{"formula": "BiRhMg2O6", "sg": "R3", "case": "neutral magnesium vacancy defect (site 2 of 2), 40-atom cell", "xc": "r2SCAN meta-GGA", "mean radial displacement of the defect's first coordination shell (positive outward) [Å]": 0.134, "maximum host-atom displacement [Å]": 0.173}